Calculated properties

Crystal & Symmetry & Theory & Average nearest-neighbor distance at the 6-coordinate S site [Å] \\
\hline
Pb2SrCaS4 & P2/m & HSE06 hybrid DFT & 2.968 \\